Simulation summary

formula, space group, theory, remark, highest magnetic moment on any atom [μ_B], magnetization [T], min(E_non-FM) − E_FM [meV per magnetic atom]
CoThF6, R-3, r2SCAN+U, the magnetic order is undecided, 2.65, 0.27, 0.0